Simulation summary

With r2SCAN, we obtain for MgAl₂GeN₄ [I4̄2m, #121] (temperature: 500) a highest principal lattice thermal conductivity (LTC) at 500 K from an r2SCAN phonon BTE calculation of 49.40 W/m-K, a κ_L (avg., isotopically pure, 500 K, r2SCAN-BTE) of 52.11 W/m-K, a four-phonon contribution to the total scattering rate of heat-carrying phonons at 500 K (BTE, r2SCAN) of 3.2 %, a Λ_50 at 500 K (phonon BTE, r2SCAN) of 85.8 nm, a lattice thermal conductivity along the a axis at 500 K from the Boltzmann transport equation with r2SCAN of 49.40 W/m-K and a phonon thermal conductivity along b at 500 K from r²SCAN Boltzmann transport calculations of 49.40 W/m-K.